- Ba4 N1 Zn4 (#139): r2SCAN reflectance at 450 nm 34 %, reflectance at 550 nm 34 %, reflectance at 633 nm 36 %, reflectance at 650 nm 39 %
- Pd2 Sb1 Sr2 (#15): r2SCAN+rVV10 reflectance at 450 nm 43 %, reflectance at 550 nm 43 %, reflectance at 633 nm 45 %, reflectance at 650 nm 46 %
- Ga2 Ru1 Sr2 (#12): r2SCAN reflectance at 450 nm 47 %, reflectance at 550 nm 51 %, reflectance at 633 nm 52 %, reflectance at 650 nm 52 %
- Ba2Ag3Sn5 (P-4m2): r2SCAN reflectance at 450 nm 59 %, reflectance at 550 nm 59 %, reflectance at 633 nm 60 %, reflectance at 650 nm 60 %
- TiPd6Sb (P4/mmm): r2SCAN reflectance at 450 nm 65 %, reflectance at 550 nm 62 %, reflectance at 633 nm 65 %, reflectance at 650 nm 65 %
- Au1 La2 Mg4 Pt1 (#38): r2SCAN reflectance at 450 nm 60 %, reflectance at 550 nm 62 %, reflectance at 633 nm 62 %, reflectance at 650 nm 62 %
- Pd8 Se1 Zn2 (#71): r2SCAN reflectance at 450 nm 53 %, reflectance at 550 nm 59 %, reflectance at 633 nm 59 %, reflectance at 650 nm 59 %
- C1 Te1 Y2 (#194): r2SCAN reflectance at 450 nm 26 %, reflectance at 550 nm 40 %, reflectance at 633 nm 37 %, reflectance at 650 nm 36 %
- Pt1 Te5 (#65): r2SCAN+rVV10 reflectance at 450 nm 69 %, reflectance at 550 nm 75 %, reflectance at 633 nm 73 %, reflectance at 650 nm 72 %
- Ge2 Pd8 Sn1 (#71): r2SCAN reflectance at 450 nm 55 %, reflectance at 550 nm 61 %, reflectance at 633 nm 62 %, reflectance at 650 nm 62 %
- La3 P1 Te2 (#15): r2SCAN+rVV10 reflectance at 450 nm 25 %, reflectance at 550 nm 22 %, reflectance at 633 nm 15 %, reflectance at 650 nm 13 %
- Nb1 Se3 (#11): r2SCAN+rVV10 reflectance at 450 nm 44 %, reflectance at 550 nm 40 %, reflectance at 633 nm 39 %, reflectance at 650 nm 40 %
- Cu3 Pd2 Sc1 (#15): r2SCAN reflectance at 450 nm 50 %, reflectance at 550 nm 52 %, reflectance at 633 nm 51 %, reflectance at 650 nm 51 %
- Fe2 Ir1 Rh1 (#123): r2SCAN reflectance at 450 nm 64 %, reflectance at 550 nm 68 %, reflectance at 633 nm 67 %, reflectance at 650 nm 66 %
- Cu4 Ge4 Hf2 Zr1 (#71): r2SCAN reflectance at 450 nm 51 %, reflectance at 550 nm 50 %, reflectance at 633 nm 47 %, reflectance at 650 nm 47 %
- Ag2 As2 Se5 (#12): r2SCAN+rVV10 reflectance at 450 nm 26 %, reflectance at 550 nm 31 %, reflectance at 633 nm 36 %, reflectance at 650 nm 36 %
- Al1 Ge1 Ru2 (#51): r2SCAN reflectance at 450 nm 45 %, reflectance at 550 nm 37 %, reflectance at 633 nm 29 %, reflectance at 650 nm 27 %
- BaRhPtBi2 (P21/m): r2SCAN+rVV10 reflectance at 450 nm 39 %, reflectance at 550 nm 47 %, reflectance at 633 nm 53 %, reflectance at 650 nm 54 %
- Sr2MgIn3Al4 (P-4m2): r2SCAN reflectance at 450 nm 62 %, reflectance at 550 nm 58 %, reflectance at 633 nm 62 %, reflectance at 650 nm 61 %
- In1 Mg1 Sc1 Y1 (#216): r2SCAN reflectance at 450 nm 50 %, reflectance at 550 nm 53 %, reflectance at 633 nm 55 %, reflectance at 650 nm 56 %
- Cu2 Mg3 Zn1 (#123): r2SCAN reflectance at 450 nm 83 %, reflectance at 550 nm 87 %, reflectance at 633 nm 87 %, reflectance at 650 nm 86 %
- TaRh2Cu (Fm-3m): r2SCAN reflectance at 450 nm 56 %, reflectance at 550 nm 48 %, reflectance at 633 nm 40 %, reflectance at 650 nm 44 %
- Ca2IrIn3 (P63/mmc): r2SCAN reflectance at 450 nm 53 %, reflectance at 550 nm 53 %, reflectance at 633 nm 55 %, reflectance at 650 nm 55 %
- Pu2Os3Si (R-3m): r2SCAN reflectance at 450 nm 54 %, reflectance at 550 nm 60 %, reflectance at 633 nm 64 %, reflectance at 650 nm 64 %